Calculated properties

rev-vdW-DF2 run on HfPtS2Te2 (space group Pm) finished: cell volume V = 147.4 Å³, number of formula units Z = 1
HSE06 run on magnesium sulfate (MgSO₄) (space group Pmn2₁, orthorhombic) finished: cell volume (12 atoms) = 130.0 Å³
MACE-MPA-0 (machine-learned potential) run on TiRuCN (space group Pmm2) finished: unit-cell volume = 38.95 Å³, number of atoms in the cell = 4
PBE0 run on Ti4Ni2O (space group Fd-3m) finished: unit-cell volume (112 atoms) = 1435 Å³
CHGNet 0.3.0 (machine-learned potential) run on TiW (space group Cmmm) finished: conventional cell volume = 64.73 Å³, number of formula units Z = 2
r²SCAN+rVV10 run on ZnGeO2 (space group P4mm) finished: unit-cell volume (4 atoms) = 57.48 Å³
SevenNet-0 (machine-learned potential) run on Sb₂FeAlO₆ (space group C2/m, monoclinic) finished: unit cell volume (Z = 2) = 238.8 Å³
SevenNet-0 (machine-learned potential) run on DyAgSb₂ (space group P4/nmm, tetragonal) finished: volume of the conventional unit cell = 197.0 Å³, number of formula units Z = 2